{"formula": "Li5Al3V2O10", "sg": "C2/m", "case": "element: Li", "xc": "r²SCAN+U", "mean binding energy of the Li [eV per atom]": 3.58, "mean voltage for removing all the Li [V]": 3.58, "swelling with the Li, against the emptied crystal [%]": 6.5, "energy above rivals with all the Li removed [meV per atom]": 264}